crystal, space group, system, theory, result
Ni6ZnAl, No. 187, -, r2SCAN + spin-orbit coupling, spin magnetisation 0.33 T
B11 TiAu, No. 129, "Zn substitutional on Ti, sublattice concentration 1/16", HSE06, density of states within about 0.4 eV of the Fermi energy 0.442 states/eV per atom
CdLuAsS, No. 160, -, r2SCAN, mean atomic volume 29 A^3/atom
BaGa2AlSi, No. 44, -, r2SCAN, elastic stiffness C11 94.9 GPa; elastic stiffness C12 41.8 GPa; elastic stiffness C13 43.7 GPa; elastic stiffness C22 93.3 GPa; elastic stiffness C23 35.9 GPa; elastic stiffness C33 98.9 GPa
HgNb2O6, No. 60, -, HSE06, calculated band gap 4.3 eV
C16H12I2N4O2, No. 2, -, r2SCAN+rVV10, mean atomic volume 12 A^3/atom
sodium hexafluorotitanate, No. 150, "(10-10) facet, top layer F, then F", r2SCAN, change in distance of the outermost F atoms from the slab midplane on relaxation -0.43 Å
C17H12BrF5N2, P1, -, r2SCAN+rVV10 shifted to the HSE06 gap, direct optical absorption onset E_onset at 1 μm⁻¹ 4.59 eV; calculated absorption threshold measured from the band-gap energy 0.06 eV; direct optical absorption onset E_onset at 10 μm⁻¹ 5.26 eV; optical absorption coefficient for vertical transitions at a wavelength of 589 nm 0.00 per μm; ideal solar cell efficiency for a 0.5 μm thick absorber with direct absorption only 0.0 %
Ca2NbNi3As4, No. 115, -, r2SCAN, "occupation n_4p per As atom 3.9; arsenic 4p band centre (filled states only, Fermi level at zero) -4.18 eV"
ordered Ta0.5Nb0.5V2, No. 216, -, MACE-MPA-0 (machine-learned potential), lowest zone-centre optic mode frequency (negative when imaginary) 144.2 cm-1
silver selenate, No. 70, "(010) facet, top layer 2 O, then Ag", r2SCAN, direction-averaged surface stress (tensile positive) 1.2 N/m
LaCu, No. 221, -, r2SCAN, λ at the reflectance dip 560 nm; reflectivity at the bottom of the spectral dip 49 %